Computed values

crystal & symmetry & case & functional & remark & theoretical band gap [eV] \\
\hline
Cs2HgGeTe4 & I-42m & - & HSE06 & - & 1.05 \\
Lu1 O6 Rb1 Sb1 Y1 & C2 & - & r2SCAN0 & - & 6.08 \\
Al1 Ca2 La2 Zn2 & R-3m & 2 + 2 superlattice & TM & - & 0.00 \\
Cd1 O7 Zn6 & R3m & - & r²SCAN & - & 0.56 \\
Ca2 Mo1 O6 Sn1 & P2₁/c & - & HSE06 & - & 1.73 \\
Al1 La3 Se2 & Immm & - & HSE06 & - & 0.00 \\
weberite-type Gd₃NbO₇ & Cmcm & - & HSE06 & - & 4.11 \\
Ga1 Pt1 Sr1 Y1 & Amm2 & on the lattice of CaYPtGa & HSE06 & - & 0.00 \\
Ca1 S2 & Immm & on the lattice of BaS2 & LC-ωPBE & - & 6.95 \\
Ge1 Ni3 Se4 & I-42m & (1 0 0) slab, 8.1 Å film & HISS & - & 0.00 \\
Ga2 O9 V4 & C2/c & - & HSE06 & - & 2.40 \\
Cd2 Hg2 Se5 Zn1 & I-4m2 & - & GW (G₀W₀@r2SCAN) & - & 0.72 \\
C₁₂H₁₄N₂O₁₀U & P-1 & - & HSE06 & - & 3.78 \\
F6 Pt1 S1 Ti1 & C222₁ & - & r2SCAN+U+rVV10 & - & 0.61 \\
Er2 Pm1 Se6 Tl3 & C2/m & - & r2SCAN+rVV10 & 4f levels left out & 1.42 \\
zeta-Ti₄N₃ & - & - & r²SCAN & - & 0.00 \\